1. Hf9Mo4S (P63/mmc): DFT-r2SCAN (remark: metallic, and in good metals electrons carry most of the heat) longitudinal sound speed 3.90 km/s, transverse sound speed 1.67 km/s, mean sound speed 1.89 km/s, Debye temperature 208 K, minimum lattice thermal conductivity 0.55 W/(m K)